optPBE-vdW run on LaCoZn(10-10) slab [No. 189], slab thickness = 6.1 Å (remark: doubtful) finished: DOS near EF (about ±0.2 eV) = 0.725 states/eV per atom
r²SCAN+U and HSE06 run on BiScCr2O6 [No. 146] finished: strongest IR peak position = 407 cm-1, intensity of the strongest infrared line = 3017 km/mol, total intensity of the IR-active modes = 10608 km/mol, highest polar LO phonon frequency = 707 cm-1
HSE06 run on Ga4AsP3 [P-43m], (110) surface, ending in Ga2P2 over Ga2AsP, from the bulk band edges finished: surface ionization energy = 5.61 eV
PBEsol run on V4AuC2S [No. 187] (remark: without LO-TO splitting) finished: top zone-centre optical mode = 706 cm-1